r²SCAN with HSE06's shift run on a-B-N-H (30 at.% N and 23 at.% H, balance B, 2.021 g/cm3) (remark: a learned potential made the glass; this method failed a lab check: refractive index) finished: refractive index at 633 nm = 2.094
r²SCAN with HSE06's shift run on a-In₀.₅₄Zn₀.₄₆O₁.₂₇ (remark: a learned potential made the glass) finished: refractive index at 633 nm = 2.168
r²SCAN with HSE06's shift run on a-Si-N-H (16 at.% N and 5 at.% H, balance Si, 2.418 g/cm3) (remark: a learned potential made the glass; this method failed a lab check: refractive index) finished: refractive index at 633 nm = 3.791
r²SCAN with HSE06's shift run on a-In₀.₅₄Zn₀.₂₉Al₀.₁₁Ga₀.₀₆O₁.₃₅₅ (remark: a learned potential made the glass) finished: refractive index at 633 nm = 2.047
r²SCAN with HSE06's shift run on a-Zn₀.₃Ga₀.₂₉In₀.₂₂Zr₀.₁₉O₁.₄₄₅ (remark: a learned potential made the glass) finished: refractive index at 633 nm = 2.011